First-principles data

- IrSb$_2$ (#14): r2SCAN meta-GGA total magnetic moment per atom 0.0 Bohr magnetons per atom
- IrSn$_2$KS$_6$ (#12): r2SCAN meta-GGA crystallographic density D$_x$ 4.07 g/cm3, crystal binding energy relative to isolated atoms 4.01 eV atom⁻¹
- MnZn$_4$N$_4$F (#82): r2SCAN+rVV10 crystallographic density D$_x$ 5.61 g/cm3, crystal binding energy relative to isolated atoms 3.60 eV atom⁻¹
- NaVSe2 (R-3m): r2SCAN+rVV10 formation energy from the elements -1.1 eV atom⁻¹
- Ruddlesden-Popper Cr$_2$Sr$_3$O$_7$ (#139): r2SCAN meta-GGA crystallographic density D$_x$ 5.47 g/cm3, crystal binding energy relative to isolated atoms 5.44 eV atom⁻¹, electronic density of states at the Fermi level N(E$_F$) 0.46 per eV per atom
- MnK$_2$Br$_6$ (#87): r2SCAN+U+rVV10 crystallographic density D$_x$ 3.88 g/cm3, decomposition energy (negative if stable) 45 meV atom⁻¹
- NiZn5Ga (C2/m): r2SCAN meta-GGA crystallographic density D$_x$ 7.50 g/cm3, decomposition energy (negative if stable) 107 meV atom⁻¹, crystal binding energy relative to isolated atoms 2.17 eV atom⁻¹, electronic density of states at the Fermi level N(E$_F$) 0.24 per eV per atom
- B2 PdCu (Pm-3m), at 10 GPa: DFT (PBEsol) electron-phonon mass enhancement parameter λ 0.110, mean free path of electrons at 300 K 28.83 nm
- Cu$_2$OHF$_3$ (#7): r2SCANh total magnetic moment per atom 0.0 Bohr magnetons per atom
- Y$_2$SiCl$_2$ (#166), temperature: 600, bands: hse06, carriers: electrons, doping: 20: strained cells' levels (r2SCAN, without spin-orbit coupling) electron DP constant 2.3 eV
- Fe3NiAs4 (Pm): DFT (PBEsol) (remark: doubtful) density of states N(E) averaged over approximately E$_F$ ± 0.2 eV 0.477 states/eV per atom
- Be$_3$K$_2$SiAs$_4$ (#8): r2SCAN+rVV10 formation energy from the elements -0.4 eV atom⁻¹
- NiNaO$_2$ (#14): r2SCAN+U crystallographic density D$_x$ 4.80 g/cm3, decomposition energy (negative if stable) 8 meV atom⁻¹ [experimental value: NiNaO2 (monoclinic low-temperature form, C2/m): density = 4.72 g/cm³]
- Al4PSb2As (Pmm2), at 4 GPa: PET-MAD-S 1.6 (machine-learned potential) lowest zone-centre optic mode frequency (negative when imaginary) 60.96 1/cm
- RuO2 (P42/mnm): r2SCAN meta-GGA solar-weighted absorptance of a planar surface 57 %, luminous transmittance in daylight (200 nm film) 0.0 %
- InLa$_2$Ge$_2$ (#127): r2SCAN meta-GGA cell volume per atom 27 Å^3/atom